Within DFT (r2SCAN), tetragonal SrZrO3 in I4/mcm is found to have a basal-plane hole effective mass of 3.5 m0 and a hole effective mass along c of 1.7 m0. Within r2SCAN+rVV10, CsRbAu2O2 in Amm2 is found to have a mh* (∥ a) of 0.19 m0, a hole effective mass along c of 12 m0 and a hole effective mass along the b axis of 19 m0.